Crystal  Symmetry  System  Method  Remark  Result  expt.
Al1 Ta2 V3  P4/mmm, No. 123  -  r²SCAN  -  mass density 9.839 g/cm³; average distance from each atom to its closest neighbor 2.698 Å; a 3.199 Å; unit cell dimension c 8.936 Å; average of the 14 shortest interatomic distances from the Ta site 2.899 Å  -
Ba2 Sb4 Si1  Cm, No. 8  -  r²SCAN  without scattering by electrons; metallic, and in good metals electrons carry most of the heat; the lattice part leaves out scattering by electrons, so may be too high  lattice thermal conductivity along the a axis at 300 K from the Boltzmann transport equation with r2SCAN 1.01 W/m·K; b-axis κl at T = 300 K obtained by solving the BTE with the r²SCAN functional 2.40 W/m·K; lattice thermal conductivity along the c axis at 300 K (BTE, r2SCAN) 1.79 W/m·K; isotopically pure average lattice thermal conductivity at 300 K (r2SCAN, BTE) 1.73 W/m·K; LTC in the direction of easiest heat flow at 300 K from the phonon Boltzmann equation at the r2SCAN level 2.40 W/m·K  -
RbZn4(BO3)3  P2/c  -  r²SCAN  -  hole eff. mass (2° from bc-plane normal) 2.3 m_0; effective mass of holes in the b direction 3.8 m_0; mh at 2° to [001] 18 m_0  -
Nb1 Se1 Ti1  P4/nmm, No. 129  atomically thin sheet, 1 layer  HSE06+D3(BJ)  -  near-Fermi-level density of states (DOS, window half-width ≈ 0.2 eV) 0.435 states/eV per atom  -
Mo2C(101)/BAs(111)A, lattice match 3  -  -  r2SCAN+rVV10  this method failed a lab check: work of separation  interfacial work of separation 3.48 J m⁻²  -
a-ZrO2/Lu3Cd interface  -  -  r²SCAN  a learned potential made the glass; this method failed a lab check: effective work function on HfO₂  eWF 3.621 eV  -
As2 Ga2 In1 N1  Imm2, No. 44  +2.25% shear strain between [100] and [001]  PBEsol  without LO-TO splitting  top zone-centre optical mode 434 1/cm  -
C1 K2 Mn3 O11 V2  P6_3/m, No. 176  -  HSE06  -  calculated band gap 3.34 eV  -
orthorhombic PdSn  -  +1.5% uniaxial strain along [100]  r²SCAN  -  calculated band gap 0.00 eV  unstrained PdSn (B31, Pnma): band gap = 0 eV (a metal, no gap)
In4 La1 Pd1  Cmcm, No. 63  -  r²SCAN  -  Eliashberg coupling constant λ 0.36; share of the total EPC constant due to the three lowest-frequency phonon branches 17 %; superconducting critical temperature Tc 0.00 K; superconducting critical temperature Tc (anisotropic calculation) 0.00 K; Sommerfeld constant γ including the electron-phonon factor (1 + λ) 6.4 mJ/(K² mol of formula units); N(EF) for both spins 0.33 per eV per atom  -
VRh4Zn2Ga  P4/mmm  -  r²SCAN  -  orbital-resolved DOS at EF for V 3d (eV⁻¹ per V atom) 0.80; orbital-resolved DOS at EF for Rh 4d (eV⁻¹ per Rh atom) 0.35; orbital-resolved DOS at EF for Zn 3d (eV⁻¹ per Zn atom) 0.005; orbital-resolved DOS at EF for Ga 4s (eV⁻¹ per Ga atom) 0.008; orbital-resolved DOS at EF for Ga 4p (eV⁻¹ per Ga atom) 0.082  -
Nb2W3Mo  Imma  -  r²SCAN  -  plasma energy 7.15 eV; √⟨v_F²⟩ 8.62 ×10⁵ m/s; ρ0λ product 8.68 ×10⁻¹⁶ Ω m²; lowest Drude plasma frequency 6.89 eV; ωp,max 7.48 eV; product of bulk resistivity and mean free path (ρ0λ) along the optimal axis 8.04 ×10⁻¹⁶ Ω m²  -
Ag4 Bi3 Ge1 Te8  R-3m, No. 166  -  r2SCAN+rVV10  -  Fermi-level density of states 0.24 per eV per atom  -
K1 P1 Rh1  P4/nmm, No. 129  -  r2SCAN+rVV10  -  lightness in the CIE L*a*b* color space 58; CIELAB a* -3; CIELAB yellow-blue coordinate b* -14; chroma C* 14  -
Mn1 Mo7  P4/mmm, No. 123  +1.6% biaxial strain in the (100) plane, other dimensions held  v2-sregTM  -  near-Fermi-level density of states (DOS, window half-width ≈ 0.2 eV) 0.758 states/eV per atom; DOS spin polarization near EF 27.52 %  -
Co1 Ru1 Sn1 Zn1  F-43m, No. 216  -  r²SCAN  -  real part ε1 of the complex permittivity for 633 nm light -4.6; Im(ε) at 633 nm 17  -
B5 Br1 Eu2 O9  Pnn2, No. 34  -  r²SCAN  -  spin splitting between the valence band edges 4.64 eV; fully spin-polarised energy range at the bottom of the conduction band 0.30 eV  -
Ge1 O4 Sn1  I4_1md, No. 109  free holes  HSE06 + spin-orbit coupling  -  absolute Seebeck coefficient S(T = 900 K) at doping level N = 1e+18 cm⁻³ 697 μV/K; absolute Seebeck coefficient S(T = 900 K) at doping level N = 1e+19 cm⁻³ 499 μV/K; absolute Seebeck coefficient S(T = 900 K) at doping level N = 1e+20 cm⁻³ 305 μV/K; absolute Seebeck coefficient S(T = 900 K) at doping level N = 1e+21 cm⁻³ 136 μV/K  -
Au1 Cs2 H5  I4mm, No. 107  -  r²SCAN  -  directionally averaged hole effective mass (harmonic mean) 1.468 m_0  -
Cu4 Sb4 Sr3  Immm, No. 71  -  r²SCAN  -  volume per atom 23.3 Å^3/atom  -
Al1 Bi1 Cl6  P2_1/c, No. 14  -  r2SCAN+rVV10  -  vibrational free energy F_vib at T = 50 K 32 meV per atom; vibrational free energy F_vib at T = 100 K 26 meV per atom; vibrational free energy F_vib at T = 200 K 3 meV per atom; vibrational free energy F_vib at T = 298 K -31 meV per atom; vibrational free energy F_vib at T = 600 K -177 meV per atom; vibrational free energy F_vib at T = 1000 K -429 meV per atom  -
CdCl2  P-3m1  temperature: 300  r2SCAN+rVV10  -  lattice thermal conductivity along the c axis at 300 K (BTE, r2SCAN) 0.87 W/m·K  -
Cu1 Mo2 O8 Y1  P1, No. 1  -  r²SCAN  -  principal EFG component Vzz at the Y site 8.88 ×10²¹ V/m²; Y quadrupolar asymmetry parameter ηQ 0.22; principal EFG component Vzz at the Cu site -7.19 ×10²¹ V/m²; Cu quadrupolar asymmetry parameter ηQ 0.38; absolute value of the nuclear quadrupole coupling constant of copper 38.2 MHz; Cu NQR frequency ν_NQR (highest line) 19.6 MHz  -
Nb8Fe  Fmmm  at 4 GPa  r²SCAN  -  volume per atom 16.7 Å^3/atom  -
Ba6 S4 Sb1  Cmcm, No. 63  -  r2SCAN+rVV10  -  μ0M 0.028 T; spin polarization at the Fermi level 41 %  -
Ga1 In2 Zr1  I4/mmm, No. 139  -  HSE06  -  lowest optical-branch frequency at the BZ center (negative for an imaginary mode) 88.47 1/cm  -
Mn1 Te3 Zr1  P2_1/m, No. 11  at 300 K  r2SCAN+rVV10  -  upper cut-off frequency enclosing 50% of the integrated spectral thermal conductivity κ(ω) for 100 nm grains 47 1/cm; upper cut-off frequency enclosing 90% of the integrated spectral thermal conductivity κ(ω) for 100 nm grains 118 1/cm  -
Ba1 Ge1 Ir1 Mg2  P4/mmm, No. 123  -  r²SCAN  -  total ms (with SOC) 0.55 μB per formula unit  -
C10H9AuBrNS  P-1  -  r2SCAN+rVV10  -  absolute value of the nuclear quadrupole coupling constant of sulfur 28.6 MHz; S NQR frequency ν_NQR (highest line) 15.0 MHz; principal EFG component Vzz at the Br site 30.4 ×10²¹ V/m²; Br quadrupolar asymmetry parameter ηQ 0.09; absolute value of the nuclear quadrupole coupling constant of bromine 227 MHz; Br NQR frequency ν_NQR (highest line) 114 MHz  -
As1 Ga1 In4 P4  R3m, No. 160  -  PBEsol  -  electron effective mass m* 0.04 m_0  -
yttrium sulfide (Y2S3)  C2/m, No. 12  -  PBEsol  without LO-TO splitting  top zone-centre optical mode 308 1/cm  -
Al2 As2 Ca1 O7  R32, No. 155  at 300 K  r²SCAN  -  median free path of the heat carriers 23 nm; v_median of heat-carrying phonons 3.1 km/s; median heat-carrier lifetime 7.1 ps  -